We ran r²SCAN+rVV10 on Zn3AsI2Cl (No. 6) and found that its unit cell volume is 197.2 Å³, its number of atoms in the cell is 7 and its volume per atom is 28.17 Å³.